{"formula": "AgBa2Si3", "sg": "Fddd", "case": "vacancy on the barium sublattice, Wyckoff position 16g (0.12, 0.12, 0.0)", "xc": "HSE06", "(−/0) CTL above the VBM [eV]": 0.00, "(−/0) CTL below the CBM [eV]": 0.17, "(2−/−) CTL above the VBM [eV]": 0.04, "(2−/−) CTL below the CBM [eV]": 0.13}
{"formula": "PdP3O9", "sg": "P-1", "xc": "r²SCAN", "Curie–Weiss θ [K]": 2.5}
{"formula": "uranyl difluoride", "sg": "R-3m", "case": "CB electrons", "xc": "r²SCAN + SOC", "remark": "The electrons are so heavy that they may hop rather than move in bands, which the calculation assumes", "thermoelectric power at 600 K and a carrier density of 1e+18 cm⁻³ [uV/K]": -865, "thermoelectric power at 600 K and a carrier density of 1e+19 cm⁻³ [uV/K]": -666, "thermoelectric power at 600 K and a carrier density of 1e+20 cm⁻³ [uV/K]": -468, "thermoelectric power at 600 K and a carrier density of 1e+21 cm⁻³ [uV/K]": -267}
{"formula": "rhombohedral ZnPtF6(01-12) on a hexagonal MoS2(0001) substrate", "xc": "r²SCAN+rVV10", "work per unit area to separate the interface into two free surfaces [J m-2]": 0.221, "d_min (film–substrate) [Å]": 2.84, "potential step due to the interface dipole [eV]": 0.965}
{"formula": "TiAgRbF6", "sg": "P312", "xc": "HSE06", "softest optical mode frequency at q = 0 (negative if unstable) [cm-1]": 24.50}
{"formula": "Ag3RbSeS", "sg": "C2/m", "xc": "r²SCAN", "m_e* along b [m_0]": 0.18, "conduction-band effective mass at 14° from the c axis [m_0]": 0.22, "conduction-band effective mass 14° off the bc-plane normal [m_0]": 0.24}
{"formula": "WLi3O3F3", "sg": "R3", "xc": "r²SCAN", "average electronic part of the relative permittivity": 2.759, "directionally averaged long-wavelength refractive index": 1.661, "n_e − n_o": -0.117}
{"formula": "Mg7In", "sg": "P-6m2", "xc": "PBEsol+D3", "near-Fermi-level density of states (DOS, window half-width ≈ 0.2 eV) [states/eV per atom]": 0.409}
{"formula": "Ga2InNaBr8", "sg": "P-3", "xc": "HSE06", "calculated min. direct gap [eV]": 5.02, "calculated SOC-corrected band gap [eV]": 4.78}
{"formula": "HfNp3Rb2O12", "sg": "R-3m", "xc": "r²SCAN", "electron band mass [m_0]": 3.20}
{"formula": "Ba3Sb2O6", "sg": "P-1", "case": "(001)-oriented surface, top layer Ba, then Sb", "xc": "r²SCAN", "outward relaxation of surface Ba atoms relative to the slab center [Å]": -0.25}
{"formula": "ScNiGa", "sg": "Pnma", "xc": "r²SCAN", "L* (CIELAB colour)": 78, "a* coordinate in CIELAB color space": 0.00, "yellowness (b*)": 2, "chroma C*": 2}
{"formula": "AlGaLi2O4", "sg": "Pmn21", "xc": "PET-OMat-S (machine-learned potential)", "G_VRH [GPa]": 53.14, "Young's modulus (Voigt–Reuss–Hill average) [GPa]": 134.2, "Hill-averaged Poisson ratio": 0.263, "polycrystalline longitudinal sound velocity [km s⁻¹]": 6.963, "isotropic aggregate V_S [km s⁻¹]": 3.950, "Debye characteristic temperature from elastic data [K]": 594.5}
{"formula": "Ga3In2N5", "sg": "I-4m2", "xc": "SevenNet-l3i5 (machine-learned potential)", "softest optical mode frequency at q = 0 (negative if unstable) [cm-1]": 85.84}
{"formula": "KAgCO3", "sg": "Pcca", "expt.": "KAgCO3 (phase not stated): density = 3.769 g/cm³", "xc": "r²SCAN", "energy above the convex hull [meV atom⁻¹]": 0.0, "cohesive energy of the solid [eV atom⁻¹]": 4.73, "crystallographic density D_x [g/cm³]": 3.99}
{"formula": "Ga3Zn2Ca3", "sg": "Cmcm", "xc": "r²SCAN", "L* (CIELAB colour)": 81, "a* coordinate in CIELAB color space": 1, "yellowness (b*)": 2, "chroma C*": 2}